Compound & Space group & System & Method & ⟨δ⟩ relative to EuF3 [mm/s] \\
\hline
K9Eu3Si12O32F2 & P-1 & 151Eu Mössbauer effect & r²SCAN & 2.2 \\
Eu2GeSe4 & P21 & 151Eu Mössbauer effect & r2SCAN+rVV10 & -12.3 \\
Eu3InO6 & Cmc21 & 151Eu Mössbauer spectrum & r²SCAN & 1.5 \\
α-Eu2GeS4 & - & 151Eu Mössbauer effect & r²SCAN & -12.9 \\